Within DFT-PBEsol, Ni3Ag (space group C2/m) (remark: doubtful: it relaxed to a cell whose proportions differ from the given one's by over 8%; another spin order may be lower) is found to have a magnetic moment per formula unit of 1.72 μB.

BaMoO3 (space group P4/mmm, No. 123) was studied in r2SCAN+U, where its magnetic moment per formula unit equals 0.00 μB.

Ti5Si3 (space group P63/mcm) was studied in DFT-PBEsol, where its magnetic moment per formula unit equals 0.00 μB.

Within DFT-r2SCAN, LaOs2Si2 (space group I4/mmm, No. 139) is found to have a magnetic moment per formula unit of 0.00 μB.

Au2Ti (space group I4/mmm, No. 139) was studied in DFT-PBEsol, where its magnetic moment per formula unit equals 0.29 μB.

Ca4GeSn (space group P21/m, No. 11) was studied in DFT-r2SCAN, where its magnetic moment per formula unit equals 0.00 μB.

Within DFT-r2SCAN, HfNbGaC (space group P-3m1) is found to have a magnetic moment per formula unit of 0.00 μB.

Within r2SCAN+rVV10, La5Te3 (space group P63/mcm, No. 193) is found to have a magnetic moment per formula unit of 0.00 μB.

Fe5Co4Pd (space group P4/mmm) was studied in DFT-PBEsol (remark: another spin order may be lower), where its magnetic moment per formula unit equals 20.86 μB.

manganese copper nitride (Mn3CuN) (space group P4/mmm, No. 123) was studied in DFT-r2SCAN, where its magnetic moment per formula unit equals 0.00 μB.

Within DFT-PBEsol, MnO4TiV (space group Cm, No. 8) (remark: not the ground state) is found to have a magnetic moment per formula unit of 6.25 μB.

P4Sr3W (space group C2/m, No. 12) was studied in DFT-r2SCAN, where its magnetic moment per formula unit equals 0.00 μB.